Computed values

hexagonal Eu₇H₁₂Br₂ in P6̄, recoil-free γ-ray resonance absorption by europium-151 / r²SCAN / mean IS (vs. EuF₃) -11.0 mm/s